sodium bismuth indium chloride (NaBiIn2Cl6) (No. 14) | r²SCAN+rVV10 | E_f: -1.32 eV/atom
Tl3AsO4 (P-43n) | WC (remark: doubtful: it includes the strain energy of another functional's geometry) | E_f: -0.89 eV/atom
manganese nickel silicide (MnNiSi2) (No. 4) | r2SCAN | E_f: -0.39 eV/atom
CsSiTe2 (No. 1) | r2SCAN | E_f: -0.63 eV/atom
AgAlBe2MgTe5 (No. 1) | r²SCAN+rVV10 | E_f: -0.52 eV/atom
ytterbium boride (YbB) (No. 63) | r²SCAN+D4 | E_f: -0.37 eV/atom
cobalt germanide (Co3Ge2) (No. 166) | r2SCAN | E_f: -0.03 eV/atom
Hf4AlC2Te (P-6m2) | HSE06 (remark: doubtful: it includes the strain energy of another functional's geometry) | E_f: -0.85 eV/atom
hafnium tin fluoride (HfSnF8) (No. 65) | r2SCAN | E_f: -3.28 eV/atom
Hf-Au-Zn compound Hf2AuZn16 (No. 160) | r2SCAN | E_f: -0.16 eV/atom
ordered In0.25Ga0.75Sb (No. 6) | SG4 | E_f: -0.04 eV/atom
rubidium potassium selenide (RbKSe5) (No. 8) | r²SCAN+rVV10 | E_f: -0.70 eV/atom